r²SCAN gives TiV5C4 in C2/m an electrons per atom (filled shells, Ti 3d) of 2.9, an electrons per atom (filled shells, V 3d) of 3.8, a band centre from the Fermi level (filled shells, V 3d) of -2.50 eV, an electrons per atom (filled shells, C 2p) of 3.3 and a band centre from the Fermi level (filled shells, C 2p) of -4.29 eV. r2SCANh gives Nb₃N₅ in Cmcm, no. 63 a calculated least direct gap of 1.97 eV and a density of 5.68 g/cm³. PET-OMat-S (machine-learned potential) gives WPt₂Ni in I4/mmm, no. 139 an elastic constant C44 of 124.9 GPa, a Poisson's ratio (Hill average) of 0.335, a longitudinal speed of sound in a polycrystal of 4.612 km/s, a transverse speed of sound in a polycrystal of 2.295 km/s and an elastic Debye temperature of 315.6 K. r2SCAN+rVV10 gives a hexagonal Be(10-10)/rhombohedral ScBO₃(10-14) stack a shortest distance across of 1.62 Å and an interface dipole of 0.92 eV.